Computed values

| formula | theory | remark | result |
|---|---|---|---|
| amorphous 37.3In₂O₃·41.8SnO₂·11.9Al₂O₃·9ZnO | r2SCAN+rVV10 | a learned potential made the glass | Born effective charge averaged over Al atoms 2.86 e; Born effective charge averaged over In atoms 3.27 e; Born effective charge averaged over O atoms -2.07 e; Born effective charge averaged over Sn atoms 4.00 e; Born effective charge averaged over Zn atoms 2.18 e |
| amorphous 66.7SiO₂·21.3Y₂O₃·12Al₂O₃ | r2SCAN+rVV10 | a learned potential made the glass | Born effective charge averaged over Al atoms 2.77 e; Born effective charge averaged over O atoms -1.86 e; Born effective charge averaged over Si atoms 3.19 e; Born effective charge averaged over Y atoms 3.64 e |
| a-(Nb₂O₅)₀.₇₃₆(La₂O₃)₀.₀₇₅(Ta₂O₅)₀.₀₇₅(SiO₂)₀.₁₁₃ | r2SCAN+rVV10 | a learned potential made the glass | Born effective charge averaged over La atoms 4.70 e; Born effective charge averaged over Nb atoms 6.03 e; Born effective charge averaged over O atoms -2.45 e; Born effective charge averaged over Si atoms 4.15 e; Born effective charge averaged over Ta atoms 6.22 e |